| Compound | Symmetry | Method | Result |
|---|---|---|---|
| cubic CsKHgTe (cesium potassium mercury telluride) | No. 216 | HSE06 hybrid DFT | unit-cell volume (Z = 4) 673.1 Å³ |
| tetragonal LiCd2InSe4 (lithium cadmium indium selenide) | No. 121 | HSE06 hybrid DFT | unit cell volume (16 atoms) 443.2 Å³ |
| RhAsTe | Pmn21 | r2SCAN meta-GGA | unit cell volume (Z = 2) 123.5 Å³ |
| hexagonal LaSm2Th4N7 (lanthanum samarium thorium nitride) | No. 194 | r2SCAN meta-GGA | conventional cell volume (Z = 2) 481.9 Å³ |
| rhombohedral AuSiAs | No. 160 | PET-OMAD-S (machine-learned potential) | cell volume (hexagonal axes) 199.6 Å³; number of atoms in the cell 9 |
| Pb2HgO2Cl2 | C2/m | GGA-PBEsol | unit-cell volume 302.1 Å³; number of formula units Z 2; volume per atom 21.58 Å³ |
| Ta2NbVO10 | Pm | revPBE | volume of the unit cell 245.0 Å³; number of formula units Z 1 |
| tetragonal LaRu2P2 (lanthanum ruthenium phosphide) | No. 139 | PET-OMAD-S (machine-learned potential) | conventional cell volume (10 atoms) 170.7 Å³ |